DFT results

[DFT (r2SCAN)] Au3CoSn3 in R-3, no. 148: average volume per atom = 20.3 Å³/atom